Computed values

- tetragonal Bi₂O₂Se(112) deposited on rhombohedral YOF(0001), fit 2: r2SCAN+rVV10 with HSE06 band edges valence band offset ΔE_v (positive if lower in the substrate) 2.34 eV, conduction band offset ΔE_c (positive if lower in the substrate) -3.38 eV